Compound	Space group	System	Theory	Remark	Result	lab value
La3Mg7Sn4	C2/m	-	r2SCAN meta-GGA	-	per-atom electron population of the occupied Sn(5p) states 3.8; band center ε_5p − EF of occupied Sn states -2.52 eV	-
C2H8FN4O4P	Cc	-	HSE06+D3	doubtful	electron band mass 3.21 m₀	-
Rb2NaInI4	P2/m	-	HSE06 hybrid DFT	-	theoretical energy band gap 3.39 eV	-
Sc6MgRh5	Immm	-	r2SCAN meta-GGA	-	real dielectric function ε1(633 nm) -2.9; imaginary relative permittivity (2nk) at 633 nm 10	-
cubic SrTiO3	-	-	r2SCAN meta-GGA	has imaginary modes	ion-clamped dielectric constant 5.64; n 2.37; birefringence Δn 0.000; normal-incidence reflectivity from ε∞ 0.166; clamped-ion polarisability 8.64 Å³ per formula unit; highest infrared-active longitudinal optical mode frequency 772 cm-1	electronic permittivity 6.1 (from refractive index squared), refractive index 2.38 (cubic, at 656.3 nm); SrTiO3 (phase not stated): size of the birefringence 0.001 (single crystal, 99% 18O-substituted, ferroelectric, approximate low-temperature maximum, zero field, rotating analyzer)
rock-salt CaO	Fm-3m	on the r2SCAN structure	DD-RSH-CAM	-	theoretical energy band gap 7.06 eV	band gap 6.9 eV (direct, from optical data)
Na3CrZr2S6	C2/m	-	r2SCAN meta-GGA	-	magnitude of the Zr quadrupole coupling constant 11.8 MHz; Zr NQR frequency ν_NQR (highest line) 3.44 MHz	-
BaS3	Aea2	-	r²SCAN+rVV10	-	ratio of bulk to shear moduli (K/G) 4.31; longitudinal acoustic velocity 3.45 km s⁻¹; transverse sound velocity 1.45 km s⁻¹; vm 1.64 km s⁻¹; Debye temperature θD 162 K; minimal lattice thermal conductivity (k_min) 0.39 W/(m·K)	-
Ta5Hf3	P4/mmm	-	DFT (PBEsol)	-	average volume per atom 19.1 A^3/atom	-
Co2Zn3Si	Fd-3m	-	r2SCAN meta-GGA	-	d(log moment)/d(log volume) 3.47; bulk modulus of elasticity 154 GPa	-
C2H9Cl2N5	P21/c	-	r²SCAN+rVV10	-	ΔHf -0.46 eV per atom	-
1T-Ta2CS2	P-3m1	-	r²SCAN+rVV10	-	average linear thermal expansion coefficient at 300 K 7.3 ×10⁻⁶ K⁻¹; mean CLTE, 300 K to 1000 K 8.1 ×10⁻⁶ K⁻¹; mean linear CTE at 300 K (full QHA) 7.6 ×10⁻⁶ K⁻¹; average Gruneisen parameter at 300 K 0.55; thermal pressure coefficient at 300 K 1.2 MPa/K; zero-point volume expansion 0.46 % of volume	-
LaPd4Au	F-43m	-	r2SCAN meta-GGA	-	interband contribution to ε2 at 0.5 eV 51; interband contribution to ε2 at 0.75 eV 27; interband contribution to ε2 at 1 eV 18; interband contribution to ε2 at 1.25 eV 26; interband contribution to ε2 at 1.5 eV 23; interband contribution to ε2 at 2 eV 20	-
Nd2(C2O4)3·6H2O	P-1	(0 0 1) surface plane, terminated by H over CO	r²SCAN+rVV10	-	specific surface energy 0.98 J/m²	-
ordered ZnGeP0.5As1.5	P1	P1-type ordering	DFT (PBEsol)	-	ΔHf -0.11 eV per atom	-
Ca3AgSn3	C2/m	-	r²SCAN, from the Fermi surface	-	⟨ωp⟩ 2.50 eV	-